Calculated properties

- NbB2 [P63/mmc]: r²SCAN cell volume V 63.06 Å³, number of atoms in the cell 6, volume per atom 10.51 Å³
- w-boron nitride: PET-MAD-S 1.6 (machine-learned potential) unit-cell volume (Z = 2) 23.56 Å³